Calculated properties

Compound; Space group; Functional; Result
ordered Y2Se0.5S2.5; C2/m; r²SCAN; magnetic moment 0.00 μB/atom
Ca3Mg2Zn9; Immm; r²SCAN; "plasma frequency 4.36 eV; rms Fermi velocity 6.15 ×10⁵ m/s; resistivity times mean free path 17.1 ×10⁻¹⁶ Ω m²; lowest plasma frequency 4.05 eV; highest plasma frequency 4.82 eV; resistivity times mean free path along best axis 14.2 ×10⁻¹⁶ Ω m²"